First-principles data

crystal; space group; case; method; result
trigonal Pt₂SiGe₃; P3m1, #156; -; r2SCAN+rVV10; average DOS within approximately ±0.2 eV of the Fermi level 0.381 states/eV per atom
trigonal VIn₂Te₄; P-3m1, #164; -; r2SCAN+rVV10; hole effective mass in the ab plane 2.9 m0
trigonal Ag₃CoC₆P₆; P-31m, #162; -; r2SCAN meta-GGA; "min. optical phonon freq. at Γ (imag. as negative) -49.80 1/cm; average ε∞ 6.258; static refractive index n(0) averaged over directions 2.502"
cubic GaMn₂S₄; Fd-3m, #227; -; HSE06 hybrid DFT; theoretical energy gap for one spin direction 1.49 eV
RbWSbO6; P4122; -; HSE06 hybrid DFT; theoretical Eg 4.10 eV
tetragonal CdMgTe₂; I-42d, #122; 2p3/2 core orbital of magnesium; HSE06 hybrid DFT; binding energy with respect to the top of the valence band 49.45 eV
Ruddlesden-Popper dibarium stannate; -; (110) face, terminated by half a plane of O over Ba₂SnO₂; r2SCAN meta-GGA; change in distance of the outermost O atoms from the slab midplane on relaxation -0.33 Å
rhombohedral ZnCd₃STe₃; R3m, #160; -; HSE06 hybrid DFT; theoretical Eg 1.15 eV
V3CrNi12; P4/mmm; -; r2SCAN meta-GGA; "spontaneous magnetization 0.36 T; degree of spin polarisation at the Fermi energy 93 %"
monoclinic NiZnP₄O₁₂; C2/c, #15; at T = 600 K; r2SCAN+U; cubic anharmonic force as a percentage of the harmonic force at classical thermal displacements 18
monoclinic BiTlP₂S₆; P2₁, #4; -; r2SCAN meta-GGA; "bulk-to-shear modulus ratio 1.87; longitudinal sound velocity vL 2.63 km s⁻¹; transverse elastic wave velocity vt 1.47 km s⁻¹; mean sound speed 1.64 km s⁻¹; Debye characteristic temperature 167 K; minimum lattice thermal conductivity 0.36 W/m·K"
orthorhombic VTaTi₂O₈; Imm2, #44; -; DFT (PBEsol); "average DOS within approximately ±0.4 eV of the Fermi level 0.380 states/eV per atom; near-EF spin polarization 75.60 %; arithmetic mean of the Voigt and Reuss shear moduli 106.2 GPa; E_VRH 276.3 GPa; largest local spin magnetic moment μ_spin 1.311 Bohr magnetons; Poisson's ratio (Hill) 0.300"
rhombohedral IrCo₃Sc₂; R-3m, #166; (0001) face, terminated by 3 Co over Sc; r2SCAN meta-GGA; E_vac − EF 4.98 eV
monoclinic Bi₂Ni; C2/m, #12; -; r2SCAN+rVV10; heat of formation 0.00 eV atom⁻¹
monoclinic B₁₄Se₅; P2₁/m, #11; -; r2SCAN+rVV10; volume 12.9 Å^3/atom
rhombohedral Bi₂GeTe₄(0001) with a cubic TmMg(110) overlayer; -; -; r2SCAN+rVV10; "minimum interfacial distance 2.75 Å; dipole-induced potential shift at the interface -0.436 eV"